First-principles data

rev-vdW-DF2 run on HfNbSnS6 (space group Cm, #8) finished: cell volume per atom = 22 A^3/atom
r2SCAN+SOC run on ThAs2 (space group Pnma), holes (remark: The undoped crystal's own electrons and holes change the coefficient by 10 μV/K or more up to 10²⁰ per cm³ at 300 K, up to 10²⁰ at 600 K and up to 10²⁰ at 900 K, and the second set's often at heavier doping and lower temperature too. Those values hang on the overlap, and on giving electrons and holes the same relaxation time. r2SCAN can close a real gap. HSE06 gives these bands no gap) finished: 300 K Seebeck coefficient when doped to 1e+18 carriers per cubic centimeter = 19 μV K⁻¹, 300 K Seebeck coefficient when doped to 1e+19 carriers per cubic centimeter = 22 μV K⁻¹, 300 K Seebeck coefficient when doped to 1e+20 carriers per cubic centimeter = 42 μV K⁻¹, 300 K Seebeck coefficient when doped to 1e+21 carriers per cubic centimeter = 27 μV K⁻¹